Computed values

[r2SCAN meta-GGA] MoY3N5 (space group Pnma, no. 62): cell volume V (36 atoms) = 562.0 Å³
[PET-OMat-S (machine-learned potential)] GaScMgO4 (space group R3m, no. 160): unit cell volume (hexagonal axes, 21 atoms) = 244.0 Å³
[GGA-PBEsol] Sn3Ca (space group Pm-3m, no. 221): conventional cell volume = 103.2 Å³, number of formula units Z = 1, volume per atom = 25.81 Å³
[GGA-PBE] SnZrSe4 (space group Imma, no. 74): unit cell volume = 665.7 Å³, number of formula units Z = 4
[vdW-DF2] Pb2NbO2(SeO3)2Cl (space group P21): unit cell volume (Z = 2) = 502.3 Å³
[SevenNet-0 (machine-learned potential)] Hf2PbSnO6 (space group R3m, no. 160): unit-cell volume (hexagonal axes, Z = 3) = 439.5 Å³, volume per atom = 14.65 Å³
[r2SCAN meta-GGA] SnCd2PbSe4 (space group Pmm2, no. 25): cell volume V = 206.4 Å³, number of formula units Z = 1
[SCAN+rVV10] BeBaPH (space group P3m1, no. 156): unit cell volume = 68.77 Å³, number of atoms in the cell = 4
[B3LYP] Ti8BePb7O24 (space group Pm, no. 6): cell volume (Z = 1) = 575.6 Å³, volume per atom = 14.39 Å³
[r2SCAN meta-GGA] RuLaCa2O6 (space group R-3, no. 148): volume of the unit cell (hexagonal axes, 30 atoms) = 421.9 Å³
[r2SCAN+rVV10] Bi4La5Te (space group Immm, no. 71): unit-cell volume (Z = 2) = 716.4 Å³
[GGA-PBE] CdZn3Te2Se2 (space group Fmm2, no. 42): cell volume = 895.5 Å³, number of atoms in the cell = 32
[GGA-PBEsol] VKTe2 (space group R3m, no. 160): volume of the conventional unit cell (hexagonal axes, Z = 3) = 339.4 Å³
[GGA-PBEsol] SnHfS4 (space group P-4m2, no. 115): unit-cell volume = 124.9 Å³, number of formula units Z = 1, volume per atom = 20.81 Å³
[r2SCAN+rVV10] TcRb2Br5F (space group I4mm, no. 107): unit cell volume = 542.5 Å³, number of atoms in the cell = 18
[r2SCAN meta-GGA] InIrRuSc (space group Pmmm, no. 47): volume of the unit cell (Z = 1) = 65.60 Å³